DFT results

YCrFeSi2 (space group I-4m2) by r2SCAN meta-GGA -> calculated VBM–CBM gap 0.00 eV
BaSnS3 (space group Pnma) by HSE06 hybrid DFT -> calculated VBM–CBM gap 1.68 eV
cubic Hf4CN3 (space group Pm-3m) by MS0 -> calculated VBM–CBM gap 0.00 eV
monoclinic Mg8Rh2Cu (space group C2/m) by r2SCAN meta-GGA -> calculated VBM–CBM gap 0.00 eV
KFeTi2O6 (space group C2/c) by HSE06 hybrid DFT -> calculated VBM–CBM gap 4.20 eV
tetragonal AuPO4 (space group I-4) by HSE06 hybrid DFT -> calculated VBM–CBM gap 3.31 eV
rhombohedral Y4AgAu2 (space group R-3m) by r2SCAN meta-GGA -> calculated VBM–CBM gap 0.00 eV
C6H4BrNO2Pb (space group C2/c) by r2SCAN+rVV10 -> calculated VBM–CBM gap 2.93 eV